compound; space group; system; theory; result
In4PSb3; R3m; -; DFT-PBEsol; Debye temperature from elastic constants 206.8 K
Ca2 O8 W3; Cm; mobile holes (h⁺); r2SCAN+U + spin-orbit coupling; "Seebeck coefficient (1e+18 cm⁻³ doping, 300 K) 709 μV/K; Seebeck coefficient (1e+19 cm⁻³ doping, 300 K) 511 μV/K; Seebeck coefficient (1e+20 cm⁻³ doping, 300 K) 313 μV/K; Seebeck coefficient (1e+21 cm⁻³ doping, 300 K) 118 μV/K"
Ir2 Si2 Y1; P4/nmm; -; DFT-r2SCAN; "rms vibrational amplitude of yttrium in the c direction at 298 K 0.077 Å; rms displacement of Y perpendicular to c at 298 K 0.078 Å; rms vibrational amplitude of iridium in the c direction at 298 K 0.067 Å; rms displacement of Ir perpendicular to c at 298 K 0.066 Å; rms vibrational amplitude of silicon in the c direction at 298 K 0.073 Å; rms displacement of Si perpendicular to c at 298 K 0.076 Å"
Ga1 S1 Se1; P1; -; r2SCAN+rVV10; formation energy from the elements -0.6 eV/atom
wurtz-stannite AgCd2GaSe4; Pmn21; -; DFT-HSE06; "clamped-ion dielectric permittivity ε(∞) 6.34; refr. index 2.52; double refraction 0.025; below-gap reflectance 0.186; electronic part of the polarisability (αel) 32.3 Å³ per formula unit"
Cu1 O6 Ta2; P2_1/c; -; HSE06, on the structure from r2SCAN+U; clamped-ion dielectric permittivity ε(∞) 4.88
Ag2 Al1 Zn3; C2/m; -; DFT-r2SCAN; "unscreened intraband plasma energy 6.78 eV; lowest principal unscreened plasma frequency 6.17 eV; lowest plasmon energy 10.31 eV; Q_LSP (−ε′/ε″) at 633 nm 1.1; solar absorptance αs (opaque) 18 %; VLT (10 nm film) 16 %"
Mg2InSbN4; Pmn21; -; DFT-r2SCAN; "root-mean-square displacement of Mg along one axis at 0 K 0.050 Å; root-mean-square displacement of In along one axis at 0 K 0.034 Å; root-mean-square displacement of Sb along one axis at 0 K 0.030 Å; root-mean-square displacement of N along one axis at 0 K 0.053 Å"
F3 H3 Hg2 O2; P2_1; -; G₀W₀@r2SCAN; calculated Eg^QP (G₀W₀) 3.95 eV
fergusonite LuNbO4; C2/c; biaxial ε∥ = +1.5%, (001) plane; DFT-PBEsol; "optical transition energy (median) 8.063 eV; strain energy 3.103 meV/atom; half-trace of the in-plane stress tensor (compression negative) 2.869 GPa"
In1 Ni2 Pt1; I4/mmm; -; DFT-r2SCAN; "reflectance (λ = 450 nm) 49 %; reflectance (λ = 550 nm) 59 %; reflectance (λ = 633 nm) 63 %; reflectance (λ = 650 nm) 64 %"
Cl5 La2; P2_1/m; at 600 kelvin; r2SCAN+rVV10; "a-axis phonon thermal conductivity κph 0.93 W m-1 K-1; lattice thermal conductivity along the b axis 1.8 W m-1 K-1; c-axis phonon thermal conductivity kph 1.1 W m-1 K-1"